Calculated properties

[r²SCAN + spin-orbit coupling] CaCu2Si2 (I4/mmm) (remark: The undoped crystal's own electrons and holes change the coefficient by 10 μV/K or more up to 10²¹ per cm³ at 300 K, up to 10²¹ at 600 K and up to 10²¹ at 900 K, and the second set's often at heavier doping and lower temperature too. Those values hang on the overlap, and on giving electrons and holes the same relaxation time. r2SCAN can close a real gap): Seebeck coefficient S (undoped, DOS scattering, 300 K) = -1 uV/K, Seebeck coefficient S (undoped, DOS scattering, 600 K) = -2 uV/K, Seebeck coefficient S (undoped, DOS scattering, 900 K) = -4 uV/K
[r²SCAN] tetragonal HfZn₂Sn (P4/mmm, no. 123): ħω_p = 5.9 eV, root-mean-square Fermi velocity = 0.89 ×10⁶ m/s, logarithmic average phonon frequency ω_log = 13 meV, ħω̄_2 = 15 meV, λ⟨ω²⟩ = 75 meV², phonon energy at 50% of the integrated e-ph coupling strength λ = 14 meV
[r²SCAN+U] monoclinic Ti₃O₅ (C2/m, no. 12): K/μ = 2.02, longitudinal speed of sound = 7.82 km/s, S-wave velocity V_S = 4.27 km/s, Debye sound velocity v_D = 4.76 km/s, T_Debye = 633 K, minimum lattice thermal conductivity κ_min = 1.8 W/(m K)
[r²SCAN] monoclinic TiTa₂Nb₂ (C2/m, no. 12): closest Nb–Nb contact distance = 2.79 angstrom, closest Ta–Nb contact distance = 2.81 angstrom, closest Ti–Ti contact distance = 2.85 angstrom
[r²SCAN] orthorhombic RbO₂Cl (Cmcm, no. 63) (remark: without LO-TO splitting): highest phonon wavenumber at q = 0 (without LO–TO splitting) = 829 cm^-1
[r²SCAN] tetragonal FeIr₂Pt (I-4m2, no. 119): density of states at the Fermi level with spin-orbit coupling = 0.70 per eV per atom, cohesive energy with SOC = 5.74 eV per atom
[r²SCAN+U] monoclinic Li₂TiO₃ (C2/c, no. 15): volumetric mass density = 3.52 g/cm^3, decomposition energy ΔE_d (compound minus competing phases) = 5 meV per atom; vs observed: Li2TiO3 (β, C2/c): density 3.411 g/cm³ (ceramic, biphasic sample, nominal 90 mol% Li2TiO3 in Li4SiO4, XRD Rietveld refinement)
[r²SCAN+rVV10] monoclinic C₄H₄BrKN₂O₃ (P2₁/c, no. 14): average QTAIM charge of K = 0.90 e, average QTAIM charge of C = 1.25 e, average QTAIM charge of O = -1.24 e, average QTAIM charge of N = -1.33 e, average QTAIM charge of H = 0.31 e, average QTAIM charge of Br = -0.75 e
[r²SCAN+rVV10] Pm-3m NbRh3(110) on P21/m TiS3(10-1) (remark: this method failed a lab check: work of separation): W_sep = 2.96 J/m^2
[GGA-PBEsol] monoclinic Y₆BSe₃S₂ (C2/m, no. 12): DOS within ~0.4 eV of E_F = 0.340 states/eV per atom, arithmetic mean of the Voigt and Reuss shear moduli = 55.79 GPa, Hill Young's modulus E_H = 138.2 GPa, ν_H = 0.239, longitudinal acoustic velocity (polycrystalline average) = 5.474 km/s, S-wave velocity of the polycrystalline material = 3.206 km/s
[r²SCAN+rVV10] Hg2SnS4 (I-42m): formation energy per atom = -0.3 eV per atom
[HISS] hexagonal Ti₃Ir₂CoAl₃ (P-62m, no. 189): lowest Γ-point phonon frequency excluding acoustic modes (imaginary reported as negative) = 104.5 cm^-1
[r²SCAN with HSE06 band edges] orthorhombic Mg₂ZnSeS₂ (Cmc2₁, no. 36), Se(S) center, at the allowed chemical potentials that minimize its formation energy: defect formation energy at the valence band maximum (q = 0) = -0.04 eV, defect formation energy at the valence band maximum (q = -1) = 4.66 eV
[r²SCAN] tetragonal La₄Ni₃Al₁₆ (P4/mmm, no. 123): ε_1 at 633 nm = 4.8, optical dielectric constant (imaginary part, 633 nm) = 29
[r²SCAN] tetragonal KAg₂AsO₄ (I-42m, no. 121): average QTAIM charge of K = 0.85 e, average QTAIM charge of Ag = 0.64 e, average QTAIM charge of As = 2.75 e, average QTAIM charge of O = -1.22 e
[r²SCAN+U] trigonal PbNiPuO₆ (P-31c, no. 163): Ni-projected spin moment magnitude from a calculation with spin-orbit coupling = 1.62 Bohr magnetons, Pu-projected spin moment magnitude from a calculation with spin-orbit coupling = 1.24 Bohr magnetons